According to DFT-r2SCAN, the Ag-Zn-Ga compound Ag₂Zn₂Ga in P4/mbm, No. 127 has a permittivity at 633 nm (ε1) of -31 and a permittivity at 633 nm (ε2) of 19. According to DFT-r2SCAN, the Y-Zr-Au compound YZrAu₂ in Amm2, No. 38 has a permittivity at 633 nm (ε1) of -3.1 and a permittivity at 633 nm (ε2) of 17. At the DFT-r2SCAN level, Ag3GeI2F6 in C2/m shows a permittivity at 633 nm (ε1) of 2.5 and a permittivity at 633 nm (ε2) of 0.76. According to DFT-r2SCAN, the yttrium gold arsenide Y₂AuAs in Cmcm, No. 63 has a permittivity at 633 nm (ε1) of 6.6 and a permittivity at 633 nm (ε2) of 8.8.